Compound & Symmetry & Method & Result \\
\hline
Cu$_5$SbZn & P4/mmm, #123 & DFT-r2SCAN & D(E$_F$) with spin-orbit interaction 0.34 per eV per atom \\
Lu$_3$Os$_4$Si$_{13}$ & Pm$\bar{3}$n, #223 & DFT-r2SCAN & D(E$_F$) with spin-orbit interaction 0.26 per eV per atom; E$_{coh}$ with spin-orbit coupling 5.63 eV atom⁻¹ \\
GdRu$_2$U & P4/mmm, #123 & DFT-r2SCAN & D(E$_F$) with spin-orbit interaction 0.61 per eV per atom \\
TaW2 & Fmmm & DFT-r2SCAN & D(E$_F$) with spin-orbit interaction 0.43 per eV per atom; E$_{coh}$ with spin-orbit coupling 7.64 eV atom⁻¹ \\
La2Pd9Bi & P4/mmm & DFT-r2SCAN & D(E$_F$) with spin-orbit interaction 0.24 per eV per atom \\
BrIrLa & P$\bar{3}$m1, #164 & r2SCAN+rVV10 & D(E$_F$) with spin-orbit interaction 0.25 per eV per atom \\
B$_2$Fe$_5$GeHf$_2$ & P4/mbm, #127 & DFT-r2SCAN & D(E$_F$) with spin-orbit interaction 0.45 per eV per atom \\
ZrIrAl & P-62m & DFT-r2SCAN & D(E$_F$) with spin-orbit interaction 0.55 per eV per atom; E$_{coh}$ with spin-orbit coupling 6.19 eV atom⁻¹ \\
SbSe$_6$Tl$_5$ & C2/m, #12 & r2SCAN+rVV10 & D(E$_F$) with spin-orbit interaction 0.19 per eV per atom \\
TaTe$_5$ & Cmcm, #63 & r2SCAN+rVV10 & D(E$_F$) with spin-orbit interaction 0.44 per eV per atom \\
Hf$_3$Pd$_7$ & C2/m, #12 & DFT-r2SCAN & D(E$_F$) with spin-orbit interaction 0.49 per eV per atom \\
TaMnAl & R-3m & DFT-r2SCAN & D(E$_F$) with spin-orbit interaction 0.55 per eV per atom; E$_{coh}$ with spin-orbit coupling 5.03 eV atom⁻¹ \\
Ce$_6$Os$_2$Pb & C2/m, #12 & DFT-r2SCAN & D(E$_F$) with spin-orbit interaction 1.77 per eV per atom \\
CoSe$_2$Ta & P2$_1$/c, #14 & r2SCAN+rVV10 & D(E$_F$) with spin-orbit interaction 0.11 per eV per atom \\
Al$_2$Au$_4$ScZn & R$\bar{3}$m, #166 & DFT-r2SCAN & D(E$_F$) with spin-orbit interaction 0.37 per eV per atom \\
Ir$_2$MgSc$_8$ & C2/m, #12 & DFT-r2SCAN & D(E$_F$) with spin-orbit interaction 0.87 per eV per atom; E$_{coh}$ with spin-orbit coupling 4.68 eV atom⁻¹ \\